{"formula": "Ga4P3As", "sg": "R3m", "xc": "SevenNet-0 (machine-learned potential)", "unit cell volume (hexagonal axes) [Å³]": 515.9, "number of formula units Z": 3}